Calculated properties

compound & symmetry & case & functional & remark & mean of the two principal surface stresses (tension positive) [N/m] \\
\hline
Bi$_2$Se$_3$O$_{10}$(100) & C2/c & outermost layer O, subsurface O and Bi & r2SCAN meta-GGA & - & -0.2 \\
Cr3Al4 & I4/mmm & (101) surface, ending in half a plane of Cr over Al and Cr & r2SCAN meta-GGA & - & 1.5 \\
Ga$_2$Cr$_3$V$_3$(01-12) & R32 & outermost layer half a layer of Ga, subsurface VCr & r2SCAN meta-GGA & - & 1.3 \\
VTe$_4$(100) & P4/mcc & outermost layer Te, subsurface Te and V & r²SCAN+rVV10 & - & -0.8 \\
BiSr$_4$O$_6$(01-12) & R-3c & outermost layer half a layer of Bi, subsurface O & r2SCAN meta-GGA & - & 1.1 \\
W$_2$NdKO$_8$(110) & C2/m & outermost layer O, subsurface O and KNdO$_2$ & r2SCAN meta-GGA & 4f levels left out & 1.0 \\
RhSc$_3$C$_4$(100) & Immm & outermost layer RhSc3C4, subsurface RhSc3C4 & r2SCAN meta-GGA & - & 0.5 \\
Zr$_2$CO(0001) & R-3m & outermost layer half a layer of O, subsurface Zr & r2SCAN meta-GGA & - & 0.8 \\
Ti$_6$SiN$_4$(010) & Cmcm & outermost layer 2 Ti, subsurface Si & r2SCAN meta-GGA & - & -0.3 \\
WHfMn$_2$O$_8$(010) & Cmmm & outermost layer 2 O, subsurface Mn$_2$HfWO$_4$ & r²SCAN+U & - & 0.6 \\
ordered V$_2$Ga$_{0.5}$Al$_{0.5}$N(0001) & P-6m2 & outermost layer half a layer of Ga, subsurface V & r2SCAN meta-GGA & - & 1.3 \\
Nb$_2$CrSe$_4$(20-1) & C2/m & outermost layer Se, subsurface Se and Nb & r2SCAN meta-GGA & - & 0.9 \\
Ti$_2$Zr$_2$N$_3$(100) & C2/m & outermost layer half a layer of N, subsurface Zr & r2SCAN meta-GGA & - & -0.2 \\
Bi$_2$Mn$_2$Ca(100) & P2$_1$/m & outermost layer Ca, subsurface 2 Bi & r2SCAN meta-GGA & - & 0.2 \\
NbCuO$_3$(010) & P2$_1$/c & outermost layer 2 O, subsurface O & r2SCAN meta-GGA & - & 0.9 \\
AgCd2AlO4 & I-42m & (001) surface, ending in half a plane of Cd over 2 O & r2SCAN meta-GGA & - & -0.6 \\
C$_8$H$_8$DyNO$_9$(110) & P-1 & outermost layer O, subsurface 3 H & r²SCAN+rVV10 & 4f levels left out & 0.3 \\
BaTiSeS2 & C2221 & (130) surface, ending in Se (out of SeS) over S (out of SeS) and Ba2Ti2S2 & r2SCAN meta-GGA & - & 0.0 \\
MoK$_2$O$_4$(20-1) & C2/m & outermost layer K, subsurface O & r2SCAN meta-GGA & - & 0.2 \\
Ba2TiO4 & P21/c & (010) surface, ending in half a plane of Ba2O2 over Ba, 2 O, Ti, O, O, Ti, 2 O, Ba and Ba2O2 & r2SCAN meta-GGA & - & 0.5 \\
Ru$_2$Gd$_2$O$_7$(100) & Fd-3m & outermost layer half a layer of Gd$_2$Ru$_2$, subsurface O & r2SCAN meta-GGA & - & -1.1 \\
ZnCu$_2$SiTe$_3$S(010) & Cm & outermost layer Te, subsurface Cu & r2SCAN meta-GGA & - & 0.3 \\
Sn$_2$CuBa(001) & Cmcm & outermost layer Sn2CuBa, subsurface Sn2CuBa & r2SCAN meta-GGA & - & 1.5 \\
TaTi$_3$N(110) & Pm-3m & outermost layer half a layer of Ti, subsurface TiTaN & r2SCAN meta-GGA & - & 1.3 \\
PrSiP$_3$(010) & Pna2$_1$ & outermost layer P, subsurface Si$_2$P & r2SCAN meta-GGA & 4f levels left out & 1.0 \\
fcc Ca(100) & Fm-3m & outermost layer Ca, subsurface Ca & r2SCAN meta-GGA & - & 0.3 \\
InBaP(001) & Pnma & outermost layer In, subsurface Ba & r²SCAN+rVV10 & - & 1.4 \\
6H-perovskite Ru$_2$BiBa$_3$O$_9$(010) & - & outermost layer half a layer of Ba$_2$Bi$_2$, subsurface O & r2SCAN meta-GGA & - & 1.3 \\
Zr2Fe3Ge & P63/mmc & (0001) surface, ending in half a plane of Ge over Zr & r2SCAN meta-GGA & - & 3.2 \\
Y$_6$BSe$_3$S$_2$(010) & C2/m & outermost layer SeS, subsurface 2 Y & r2SCAN meta-GGA & - & 0.9 \\
VFe2B4 & Immm & (001) surface, ending in Fe over B & r2SCAN meta-GGA & - & 2.3 \\
Fe$_3$Mn(10-10) & P6$_3$/mmc & outermost layer MnFe, subsurface 2 Fe & r2SCAN meta-GGA & - & 2.0 \\